Simulation summary

LaPt4B (P6/mmm)
functional: DFT-r2SCAN
states at the Fermi level per eV per atom of its element (La 5d): 0.37
states at the Fermi level per eV per atom of its element (La 4f): 0.047
states at the Fermi level per eV per atom of its element (Pt 5d): 0.17
states at the Fermi level per eV per atom of its element (B 2p): 0.18

Y3Cu4Zn4 (Immm, orthorhombic)
functional: DFT-r2SCAN
states at the Fermi level per eV per atom of its element (Y 4d): 1.43
states at the Fermi level per eV per atom of its element (Cu 3d): 0.098
states at the Fermi level per eV per atom of its element (Zn 3d): 0.013

La2CeNiPt2Sn3 (Amm2, orthorhombic)
functional: DFT-r2SCAN
states at the Fermi level per eV per atom of its element (La 5d): 0.35
states at the Fermi level per eV per atom of its element (La 4f): 0.052
states at the Fermi level per eV per atom of its element (Ce 5d): 0.35
states at the Fermi level per eV per atom of its element (Ce 4f): 0.70
states at the Fermi level per eV per atom of its element (Ni 3d): 0.45
states at the Fermi level per eV per atom of its element (Pt 5d): 0.11

Pd5CuGe (C2/c, monoclinic)
functional: DFT-r2SCAN
states at the Fermi level per eV per atom of its element (Pd 4d): 0.30
states at the Fermi level per eV per atom of its element (Cu 3d): 0.16
states at the Fermi level per eV per atom of its element (Ge 4s): 0.10
states at the Fermi level per eV per atom of its element (Ge 4p): 0.30

Hf2Fe5AlB2 (P4/mbm, tetragonal)
functional: DFT-r2SCAN
states at the Fermi level per eV per atom of its element (Hf 5d): 0.19
states at the Fermi level per eV per atom of its element (Fe 3d): 1.04
states at the Fermi level per eV per atom of its element (Al 3p): 0.084
states at the Fermi level per eV per atom of its element (B 2p): 0.080

AgGe5Te6 (C2/m, monoclinic)
functional: r2SCAN+rVV10
states at the Fermi level per eV per atom of its element (Ag 4d): 0.17
states at the Fermi level per eV per atom of its element (Ge 4s): 0.18
states at the Fermi level per eV per atom of its element (Ge 4p): 0.13
states at the Fermi level per eV per atom of its element (Te 5s): 0.013
states at the Fermi level per eV per atom of its element (Te 5p): 0.51

AgVS2 (P63/mmc)
functional: DFT-r2SCAN
states at the Fermi level per eV per atom of its element (Ag 4d): 0.001
states at the Fermi level per eV per atom of its element (V 3d): 0.11
states at the Fermi level per eV per atom of its element (S 3p): 0.009

Pd3Au4Zn4 (Immm)
functional: DFT-r2SCAN
states at the Fermi level per eV per atom of its element (Pd 4d): 0.18
states at the Fermi level per eV per atom of its element (Au 5d): 0.069
states at the Fermi level per eV per atom of its element (Zn 3d): 0.007

Zr4InAl (C2/m)
functional: DFT-r2SCAN
states at the Fermi level per eV per atom of its element (Zr 4d): 0.64
states at the Fermi level per eV per atom of its element (In 5s): 0.018
states at the Fermi level per eV per atom of its element (In 5p): 0.24
states at the Fermi level per eV per atom of its element (Al 3p): 0.30

Sc3P2S (P-3m1, trigonal)
functional: DFT-r2SCAN
states at the Fermi level per eV per atom of its element (Sc 3d): 0.41
states at the Fermi level per eV per atom of its element (P 3p): 0.054
states at the Fermi level per eV per atom of its element (S 3p): 0.046

La4Y11S22 (C2/m)
functional: DFT-r2SCAN
states at the Fermi level per eV per atom of its element (La 5d): 0.26
states at the Fermi level per eV per atom of its element (La 4f): 0.035
states at the Fermi level per eV per atom of its element (Y 4d): 0.10
states at the Fermi level per eV per atom of its element (S 3p): 0.011

Y3CoAl (C2/m, monoclinic)
functional: DFT-r2SCAN
states at the Fermi level per eV per atom of its element (Y 4d): 0.69
states at the Fermi level per eV per atom of its element (Co 3d): 0.56
states at the Fermi level per eV per atom of its element (Al 3p): 0.31

Fe5IrPt2 (I4/mmm, tetragonal)
functional: DFT-r2SCAN
states at the Fermi level per eV per atom of its element (Fe 3d): 0.86
states at the Fermi level per eV per atom of its element (Ir 5d): 0.33
states at the Fermi level per eV per atom of its element (Pt 5d): 0.32

La2Ni3CuP4 (P-4m2, tetragonal)
functional: DFT-r2SCAN
states at the Fermi level per eV per atom of its element (La 5d): 0.20
states at the Fermi level per eV per atom of its element (La 4f): 0.074
states at the Fermi level per eV per atom of its element (Ni 3d): 0.43
states at the Fermi level per eV per atom of its element (Cu 3d): 0.11
states at the Fermi level per eV per atom of its element (P 3p): 0.23

RbAm(NH2)3 (C2/c, monoclinic)
functional: DFT-r2SCAN
states at the Fermi level per eV per atom of its element (Am 6d): 0.053
states at the Fermi level per eV per atom of its element (Am 5f): 0.58
states at the Fermi level per eV per atom of its element (N 2p): 0.029
states at the Fermi level per eV per atom of its element (H 1s): 0.007

HfPdGe (P-62m, hexagonal)
functional: DFT-r2SCAN
states at the Fermi level per eV per atom of its element (Hf 5d): 0.42
states at the Fermi level per eV per atom of its element (Pd 4d): 0.13
states at the Fermi level per eV per atom of its element (Ge 4s): 0.003
states at the Fermi level per eV per atom of its element (Ge 4p): 0.15

La6RuIr2Cl3 (C2/m, monoclinic)
functional: r2SCAN+rVV10
states at the Fermi level per eV per atom of its element (La 5d): 0.48
states at the Fermi level per eV per atom of its element (La 4f): 0.039
states at the Fermi level per eV per atom of its element (Ru 4d): 0.084
states at the Fermi level per eV per atom of its element (Ir 5d): 0.057
states at the Fermi level per eV per atom of its element (Cl 3p): 0.029

Zr3TaV8 (R3m, rhombohedral)
functional: DFT-r2SCAN
states at the Fermi level per eV per atom of its element (Zr 4d): 1.28
states at the Fermi level per eV per atom of its element (Ta 5d): 1.05
states at the Fermi level per eV per atom of its element (V 3d): 1.28

CaRhZnGe2 (I-4m2, tetragonal)
functional: DFT-r2SCAN
states at the Fermi level per eV per atom of its element (Ca 3d): 0.39
states at the Fermi level per eV per atom of its element (Rh 4d): 0.91
states at the Fermi level per eV per atom of its element (Zn 3d): 0.024
states at the Fermi level per eV per atom of its element (Ge 4s): 0.047
states at the Fermi level per eV per atom of its element (Ge 4p): 0.45

NbWFe4 (P-3m1, trigonal)
functional: DFT-r2SCAN
states at the Fermi level per eV per atom of its element (Nb 4d): 1.59
states at the Fermi level per eV per atom of its element (W 5d): 0.64
states at the Fermi level per eV per atom of its element (Fe 3d): 0.54

V15Cr (Cmmm, orthorhombic)
functional: DFT-r2SCAN
states at the Fermi level per eV per atom of its element (V 3d): 1.32
states at the Fermi level per eV per atom of its element (Cr 3d): 0.75

Sc9HfZr2 (P4/mmm, tetragonal)
functional: DFT-r2SCAN
states at the Fermi level per eV per atom of its element (Sc 3d): 0.82
states at the Fermi level per eV per atom of its element (Hf 5d): 1.33
states at the Fermi level per eV per atom of its element (Zr 4d): 1.20

TiCoRhAl (F-43m, cubic)
functional: DFT-r2SCAN
states at the Fermi level per eV per atom of its element (Ti 3d): 0.43
states at the Fermi level per eV per atom of its element (Co 3d): 0.25
states at the Fermi level per eV per atom of its element (Rh 4d): 0.27
states at the Fermi level per eV per atom of its element (Al 3p): 0.21

Y3Pt4Al7 (C2/m, monoclinic)
functional: DFT-r2SCAN
states at the Fermi level per eV per atom of its element (Y 4d): 0.68
states at the Fermi level per eV per atom of its element (Pt 5d): 0.20
states at the Fermi level per eV per atom of its element (Al 3p): 0.35